Formula & Space group & Functional & Result \\
\hline
trigonal Pb$_{2}$Se$_{3}$Sr & #164 & r2SCAN meta-GGA & volume of the conventional unit cell 180.7 Å³; number of formula units Z 1; volume per atom 30.11 Å³ \\
tetragonal Ca$_{2}$CdF$_{8}$Sn & #99 & PBE+D3(BJ) & volume of the conventional unit cell 179.5 Å³; number of formula units Z 1 \\
monoclinic Cs$_{2}$Cu$_{3}$F$_{12}$V & #12 & PBE+U & volume of the conventional unit cell 607.0 Å³; number of formula units Z 2 \\
tetragonal Ba$_{4}$Bi$_{2}$Se & #122 & r2SCAN+rVV10 & volume of the conventional unit cell (28 atoms) 1124 Å³ \\
Ca3MgS4 & P4/mmm & r2SCANh & volume of the conventional unit cell 174.8 Å³; number of formula units Z 1 \\
cubic Mg$_{6}$O$_{8}$Ti & #225 & HSE06 hybrid DFT & volume of the conventional unit cell 597.6 Å³; number of atoms in the cell 60 \\
LiV4TlC42S8 & P1 & r2SCAN meta-GGA & volume of the conventional unit cell 713.4 Å³; number of atoms in the cell 56 \\
Hf3Pb & P63/mmc & SevenNet-0 (machine-learned potential) & volume of the conventional unit cell (8 atoms) 180.1 Å³ \\
Y4Rh4PbSi3 & I4mm & PET-MAD-S 1.6 (machine-learned potential) & volume of the conventional unit cell 480.7 Å³; number of formula units Z 2 \\
trigonal ordered Pb$_{2}$SnSe$_{0.5}$Te$_{2.5}$ & #156 & PET-OMat-S (machine-learned potential) & volume of the conventional unit cell (12 atoms) 405.8 Å³; volume per atom 33.82 Å³ \\
orthorhombic CHfN$_{3}$Nb$_{3}$ & #38 & SevenNet-l3i5 (machine-learned potential) & volume of the conventional unit cell (16 atoms) 182.3 Å³ \\
triclinic Mg$_{5}$O$_{15}$Ta$_{4}$ & #1 & r2SCAN meta-GGA & volume of the conventional unit cell (24 atoms) 261.8 Å³ \\
orthorhombic AgBaCeSeTe$_{2}$ & #63 & r2SCAN+rVV10 & volume of the conventional unit cell (Z = 4) 755.3 Å³ \\
hexagonal B$_{4}$N$_{3}$Sb & #187 & PBE+D3(BJ) & volume of the conventional unit cell 102.1 Å³; number of atoms in the cell 8; volume per atom 12.76 Å³ \\
Y8CoAu2 & C2/m & r2SCAN meta-GGA & volume of the conventional unit cell (22 atoms) 587.4 Å³; volume per atom 26.70 Å³ \\
cubic Li$_{8}$OSe$_{3}$ & #221 & RPBE & volume of the conventional unit cell (Z = 1) 192.4 Å³; volume per atom 16.03 Å³ \\